DFT (r2SCAN) run on strontium squarate (SrC4O4) [C2/m] finished: net moment m per formula unit = 0.00 Bohr magnetons
DFT (r2SCAN) run on Y2Th2SbAs3 [R-3m] finished: net moment m per formula unit = 0.00 Bohr magnetons
r2SCAN+U run on LaSmGd2Cu2TiO10 [P2_1] (remark: 4f moments left out) finished: net moment m per formula unit = 0.00 Bohr magnetons
DFT (r2SCAN) run on YMg2In3 [P4/mmm] finished: net moment m per formula unit = 0.00 Bohr magnetons
DFT (r2SCAN) run on Pt5InAs [P4/mmm] finished: net moment m per formula unit = 0.00 Bohr magnetons
r2SCAN+rVV10 run on AgCu2SbSe4 [I-4] finished: net moment m per formula unit = 0.00 Bohr magnetons
r2SCAN+rVV10 run on VTe3 [P2_1/c] finished: net moment m per formula unit = 0.00 Bohr magnetons
TPSS run on Fe4O3S3 [R32] (remark: not the ground state) finished: net moment m per formula unit = 10.54 Bohr magnetons
r2SCAN+rVV10 run on NdZnBi2 [P4/nmm] (remark: 4f moments left out) finished: net moment m per formula unit = 0.00 Bohr magnetons
GAM run on Mo2Ru3Ni [P-6m2] (remark: another spin order may be lower) finished: net moment m per formula unit = 0.79 Bohr magnetons
DFT (r2SCAN) run on Zr5Be2C5 [R-3m] finished: net moment m per formula unit = 0.00 Bohr magnetons
r2SCAN+U+rVV10 run on MnPt3O6 [Cmmm] finished: net moment m per formula unit = 0.00 Bohr magnetons
PBEsol+U run on Eu2HfZrP4 [P2/m] (remark: not the ground state) finished: net moment m per formula unit = 13.80 Bohr magnetons
optB86b-vdW run on BiAuTe3 [R3m] finished: net moment m per formula unit = 0.00 Bohr magnetons
PBE0 run on MgZn3Ti2O8 [C2/c] finished: net moment m per formula unit = 0.00 Bohr magnetons
DFT (r2SCAN) run on La2CrO2Se2 [P-1] finished: net moment m per formula unit = 0.00 Bohr magnetons